Calculated properties

formula & symmetry & case & functional & phonon resistivity ρ_ph perpendicular to c at T = 300 K [uOhm cm] & c-axis ρ_e-ph at 300 K [uOhm cm] & electron-phonon mass enhancement parameter λ & conduction-electron mean free path at 300 K [nm] & measured \\
\hline
WTa3 & P4/mmm & - & DFT (PBEsol) & 9.785 & 11.05 & 0.651 & 5.746 & - \\
CaCu5-type LaCu5 & - & - & DFT (PBEsol) & 31.71 & 14.22 & 0.453 & 5.337 & - \\
RuCu & P-6m2 & - & DFT (r2SCAN) & 15.09 & 20.80 & 0.730 & 3.441 & - \\
anti-CdI2-type tantalum hemicarbide & - & +3% uniaxial strain along [0001], other dimensions held & DFT (PBEsol) & 17.56 & 15.22 & 0.184 & 16.43 & unstrained Ta2C (P-3m1): resistivity = 49 μΩ cm (293 K) \\